Calculated properties

According to r²SCAN, LaRhPt [Imma] has a hull distance of 0.0 meV per atom, a cohesive energy of 5.99 eV per atom, a density of states at the Fermi energy of 0.65 per eV per atom, an unrenormalized Sommerfeld coefficient γ0 of 4.62 mJ/(mol K²), a ρ of 12.55 g cm⁻³ and a formation energy with SOC of -0.966 eV per atom. According to PBEsol+DMFT, PdPt [Amm2] (in the unit cell of NiPt) has a γel of 8.154 mJ/(mol K²).